{"formula": "CuPbS3", "sg": "P21/m", "xc": "rev-vdW-DF2", "remark": "doubtful: the cell's symmetry or starting geometry may have kept it from a lower structure", "volume of the unit cell [Å³]": 244.9, "number of atoms in the cell": 10}
{"formula": "Be₂Br₃F", "sg": "P-31m, trigonal", "xc": "r²SCAN", "volume of the unit cell (Z = 2) [Å³]": 289.2}
{"formula": "Pd₂Au", "sg": "Immm, orthorhombic", "xc": "r²SCAN", "volume of the unit cell [Å³]": 94.56, "number of atoms in the cell": 6}
{"formula": "HfAu₄", "sg": "Fmmm, orthorhombic", "xc": "PET-MAD-S 1.6 (machine-learned potential)", "volume of the unit cell [Å³]": 366.7, "number of formula units Z": 4, "volume per atom [Å³]": 18.33}
{"formula": "t-tellurium", "xc": "PET-MAD-S 1.6 (machine-learned potential)", "volume of the unit cell (3 atoms) [Å³]": 109.6}
{"formula": "CrTi₇F₂₄", "sg": "P-1, triclinic", "xc": "r2SCAN+U", "volume of the unit cell [Å³]": 428.8, "number of formula units Z": 1}
{"formula": "GdBC", "sg": "P-6m2, hexagonal", "xc": "r²SCAN", "volume of the unit cell (Z = 1) [Å³]": 32.73, "volume per atom [Å³]": 10.91}
{"formula": "Ni2Ga3", "sg": "P-3m1", "xc": "r²SCAN", "volume of the unit cell [Å³]": 67.80, "number of formula units Z": 1}
{"formula": "K3Sc2USe6", "sg": "C2/m", "xc": "r2SCAN+rVV10", "volume of the unit cell (Z = 2) [Å³]": 655.2}
{"formula": "iridium", "xc": "LDA", "volume of the unit cell [Å³]": 55.43, "number of atoms in the cell": 4}
{"formula": "CuAu-ordered Ga2AsP", "sg": "P-4m2", "xc": "r2SCAN+D3(BJ)", "volume of the unit cell (4 atoms) [Å³]": 85.61}
{"formula": "In₄Al₂P₃Sb₃", "sg": "Cm, monoclinic", "xc": "PBEsol", "volume of the unit cell [Å³]": 668.0, "number of atoms in the cell": 24}
{"formula": "SrAlGeH", "sg": "P3m1, trigonal", "xc": "SCAN", "volume of the unit cell [Å³]": 77.59, "number of formula units Z": 1}
{"formula": "Ga₂VO₄", "sg": "P4₁22, tetragonal", "xc": "r2SCAN+U", "volume of the unit cell (28 atoms) [Å³]": 291.8}
{"formula": "K₂CaHgF₆", "sg": "R3, rhombohedral", "xc": "r²SCAN", "volume of the unit cell (hexagonal axes, 30 atoms) [Å³]": 546.6}
{"formula": "Ba₂SrZr₃O₉", "sg": "Pmm2, orthorhombic", "xc": "rigid-ion Morse (force field)", "remark": "doubtful", "volume of the unit cell (Z = 1) [Å³]": 219.7}